Bi3Ni [Im-3]
functional: r²SCAN+rVV10
cell volume V (32 atoms): 865.9 Å³

VCu2AuSe4 [P-42m]
functional: PET-OMAD-S (machine-learned potential)
unit cell volume: 181.5 Å³
number of atoms in the cell: 8

Ta2KRbO6 [R3m]
functional: r2SCAN
unit cell volume (hexagonal axes): 389.4 Å³
number of formula units Z: 3

ZrTiGe2 [R-3m]
functional: LDA
unit cell volume (hexagonal axes): 213.5 Å³
number of formula units Z: 3
volume per atom: 17.80 Å³

RuTl2Na3O6 [C2/m]
functional: r2SCAN
unit-cell volume: 312.7 Å³
number of formula units Z: 2
volume per atom: 13.03 Å³

CdCs2GeS4 [Pca21]
functional: r²SCAN+rVV10
cell volume V (Z = 8): 1893 Å³

Mg3Sb2 [P-3m1]
functional: optB86b-vdW
unit cell volume (Z = 1): 130.7 Å³
volume per atom: 26.13 Å³

zircon-type HfSiO4
functional: PBE
unit-cell volume (Z = 4): 267.2 Å³

Cu4SiGeO8 [I-4m2]
functional: PBEsol
unit cell volume (28 atoms): 300.3 Å³

NbTaNa2O6 [R3]
functional: MACE-MPA-0+D3(BJ) (machine-learned potential)
unit-cell volume (hexagonal axes, 30 atoms): 389.2 Å³

C10H8As3O6V [C2]
functional: HSE06+D3
remark: doubtful: it relaxed to a cell whose proportions differ from the given one's by over 8%
conventional cell volume (56 atoms): 749.1 Å³
volume per atom: 13.38 Å³

TmTiO3Cl [C2/m]
functional: r2SCAN
unit cell volume (Z = 4): 347.0 Å³